Simulation summary

IrHCl6 (C2/m, No. 12) / HSE06 / largest magnitude of the magnetisation integrated over one Ir-centred atomic sphere: 0.92 μB / largest magnitude of the magnetisation integrated over one Cl-centred atomic sphere: 0.13 μB
P63/mmc Tc(0001) on P213 RuSi(110) / r²SCAN+rVV10 / shortest nearest-neighbour distance across the interface: 2.36 Å / interface dipole Δ: -0.39 eV
MgGe0.125Si0.875P2 (I-42d, No. 122), substitutionally disordered alloy / r2SCAN / mixing energy: 0.3 meV per atom / interaction parameter of mixing Ω_mix: 0.013 eV per shared site / calculated density: 2.37 g/cm^3 / relative volume deviation from Vegard's law: 0.0 %
Pm-3m LaAlO3(110), distorted by relaxation, on Im-3m W(110) / r²SCAN+rVV10 (remark: an idealized interface; this method failed its lab check) / frozen-ion inverse interfacial capacitance: -1.2 m²/F / clamped-ion EOT penalty: -0.4 Å
CsNbP2O8 (C2/m, No. 12), positive charge carriers (holes) / HSE06 with spin–orbit coupling (remark: The holes are so heavy that they may hop rather than move in bands, which the calculation assumes) / 300 K Seebeck coefficient when doped to 1e+18 carriers per cubic centimeter: 711 μV/K / 300 K Seebeck coefficient when doped to 1e+19 carriers per cubic centimeter: 513 μV/K / 300 K Seebeck coefficient when doped to 1e+20 carriers per cubic centimeter: 314 μV/K / 300 K Seebeck coefficient when doped to 1e+21 carriers per cubic centimeter: 118 μV/K
LaAlO3 glass, Ga_{La} defect, mean over sites / r2SCAN (remark: the same calculation in HSE06 failed its lab check; a learned potential made the glass) / trap level Et − Ev (+/0): 0.19 eV / trap level Et − Ev (0/-): 3.42 eV / trap level Et − Ev (-/2-): 2.78 eV / trap level Et − Ev (0/2-): 3.10 eV
MnAg2TlBr6 (R3, No. 146) / r²SCAN+U+rVV10 / ρλ figure of merit along the worst transport axis: 90.2 ×10⁻¹⁶ Ω m²
Be13Th (Fm-3c, No. 226) / r2SCAN / mean Bader atomic volume of thorium: 21.6 Å^3 / mean Bader atomic volume of beryllium: 9.0 Å^3
Ag3Au2(100) surface (Fdd2, No. 43), 9.7 Å film / HSE06 / electron work function: 4.65 eV
Al3Co2 (P-3m1, No. 164) / SevenNet-l3i5 (machine-learned potential) / bulk modulus K: 155 GPa
B1 calcium polonide / r2SCAN / κL along the highest-κ direction at 300 K (r2SCAN, BTE): 8.05 W/m-K / increase in κL from natural abundance to isotopically pure at 300 K in r2SCAN: 0.21 %
Al0.6Hf0.4O1.46N0.16 gate dielectric on 4H-SiC / r2SCAN (remark: a learned potential made the glass) / density of the insulating layer: 5.83 g/cm^3 / ion-clamped dielectric constant of the insulator: 3.47